formula; symmetry; theory; magnetic polarization J (spin only) [T]
Mn2Co4Zn3; P-3m1, #164; r²SCAN+SOC; 1.31
ZrTaFeRu; P4mm, #99; r²SCAN+SOC; 0.19
ZrNi2Rh; P4/mmm, #123; r²SCAN+SOC; 0.14
SrFe2Rh3; P6/mmm, #191; r²SCAN+SOC; 0.90
ScFe5Al7; Imm2, #44; r²SCAN+SOC; 0.65
HfVRhAl; F-43m, #216; r²SCAN+SOC; 0.55
Sr6YFe(BO3)6; R-3, #148; r²SCAN+SOC; 0.15
ScZr2Co; P4mm, #99; r²SCAN+SOC; 0.12
Mn3Pd2Pt3; Cmmm, #65; r²SCAN+SOC; 0.40
Cr3SnS8; R-3m, #166; r²SCAN+SOC; 0.31
Rh2NiGa; Fm-3m, #225; r²SCAN+SOC; 0.46
Hf2VPd9; P4/mmm, #123; r²SCAN+SOC; 0.11